When Mg3Pt2Sn2 [P63/mmc] is calculated with DFT (r2SCAN), the lightness (L*) is 82, the CIELAB red-green coordinate a* is -5, the color parameter b* is 3 and the CIELAB chroma is 6.